crystal; symmetry; case; method; remark; result
Li5NpO6; C2/m; -; DFT (r2SCAN); -; "main component Vzz of the EFG tensor at Np 18.8 ×10²¹ V/m²; (Vxx − Vyy)/Vzz at the Np site 0.24"
CaPtF6; R-3; -; DFT (r2SCAN); -; "dE_g/dP -3.0 meV/GPa; theoretical band gap volume deformation potential 0.05 eV; theoretical volume deformation potential of the minimum direct band gap -0.40 eV; bulk modulus 16.3 GPa"
SrCdF4; I41/a; -; DFT (r2SCAN); -; "main component Vzz of the EFG tensor at Sr 1.59 ×10²¹ V/m²; (Vxx − Vyy)/Vzz at the Sr site 0.00; magnitude of the Sr quadrupole coupling constant 11.8 MHz; frequency of the uppermost Sr NQR line 1.96 MHz; main component Vzz of the EFG tensor at Cd -0.69 ×10²¹ V/m²; (Vxx − Vyy)/Vzz at the Cd site 0.00"
KCu2H3P2O8F2; C2/m; -; hybrid DFT (HSE06); -; theoretical lowest direct bandgap 4.29 eV
Mg3Ga2Se6; R3; -; DFT (r2SCAN); -; average volume per atom 26.5 Å³ per atom
RbBa7Sc4Nb4O24; P-43m; (211) facet; DFT (PBEsol); -; surface formation energy 1.21 J/m2
ScHfMo4; F-43m; -; PET-OMat-S (machine-learned potential); -; average volume per atom 18.1 Å³ per atom
ScNbO4; F-43m; using the AlNbO4 cell parameters; DFT (r2SCAN); -; "nearest-neighbor distance averaged over all atoms 1.771 Å; avg. NN distance at the Sc site (4 neighbors) 1.821 Å"
amorphous As18Ge14Ga6Se62; -; -; r²SCAN with HSE06's shift; a learned potential made the glass; index of refraction (n) for 1550 nm light 2.605
InGaZnO4; P2/m; Li on Zn's site next to interstitial F, an ordered alloy; hybrid DFT (HSE06); "Li_Zn–F_i(0) can rearrange into a lower defect; Li_Zn–F_i can rearrange into a lower defect; F_i can rearrange into a lower defect"; binding energy of the complex (> 0 is attractive) for neutral pair from neutral constituents 0.64 eV
W2IrCo; I4/mmm; -; HSE12s; -; lowest optical-branch frequency at the BZ center (negative for an imaginary mode) 133.9 1/cm
Pb2MnReO6; C2/m; -; r²SCAN+U; -; "avg. Bader vol. (Pb) 19.4 Å3; avg. Bader vol. (Mn) 9.3 Å3; avg. Bader vol. (Re) 9.2 Å3; avg. Bader vol. (O) 12.2 Å3"
GaReI6; P-1; -; r²SCAN+rVV10; -; average volume per atom 42.2 Å³ per atom
Ba3V2O8(01-12) covered by NaI(110); -; -; r²SCAN+rVV10; -; "ideal work of separation 0.56 J/m2; shortest distance across the interface 2.21 Å; interfacial dipole 0.68 eV"
TaIr3Al2; P4/mmm; -; SevenNet-0 (machine-learned potential); without LO-TO splitting; ω_max(Γ) 390 1/cm
BeCu3Te4; P-43m; -; DFT (PBEsol); -; density of states within about 0.2 eV of the Fermi energy 0.581 states/eV per atom
Ga2SnTe; I-42d; absolute temperature 300 K; r²SCAN+rVV10; -; "percentage ratio of third-order to harmonic forces under classical thermal sampling 19; percentage contribution of four-phonon processes to the scattering of heat-carrying phonons 13; percentage contribution of tunneling to thermal conductivity 2"
Ag2GaS3; Imm2; -; DFT (r2SCAN); -; formation energy -0.38 eV/atom
ZnAlON; Pca21; -; DFT (r2SCAN); -; "elastic tensor component C11 307 GPa; elastic tensor component C12 128 GPa; elastic tensor component C13 103 GPa; elastic tensor component C22 304 GPa; elastic tensor component C23 104 GPa; elastic tensor component C33 315 GPa"
WPt2; I4/mmm; on the lattice of TaPt2; hybrid DFT (HSE06); -; theoretical band-gap energy 0.00 eV
W2MnB2; Immm; -; DFT (r2SCAN); -; "imaginary part of the dielectric constant due to interband transitions at 0.5 eV 51; imaginary part of the dielectric constant due to interband transitions at 0.75 eV 43; imaginary part of the dielectric constant due to interband transitions at 1 eV 34; imaginary part of the dielectric constant due to interband transitions at 1.25 eV 29; imaginary part of the dielectric constant due to interband transitions at 1.5 eV 27; imaginary part of the dielectric constant due to interband transitions at 2 eV 26"
Zr12Al5InN6; P-62m; -; PET-OMat-S (machine-learned potential); -; B0 128 GPa
Al–O glass (40 at.% Al and 60 at.% O); -; Pt interstitial defect, averaged over sites, Fermi level at top of valence band, platinum in equilibrium with its fcc metal; DFT (r2SCAN); "the same calculation in HSE06 failed its lab check; a learned potential made the glass"; "E_f (q = +3) 1.28 eV; E_f (q = +2) 0.76 eV; E_f (q = +1) 2.05 eV; E_f (q = 0) 3.40 eV; E_f (q = -1) 7.19 eV"
Sr2ScGaS5; Cmc21; Sc monovacancy; r²SCAN with HSE06 band edges; further charges may be stable; "(1+/1-) level relative to the valence band maximum 1.16 eV; (1+/1-) level's depth below the conduction band minimum 1.77 eV; (1-/3-) level relative to the valence band maximum 1.57 eV; (1-/3-) level's depth below the conduction band minimum 1.36 eV"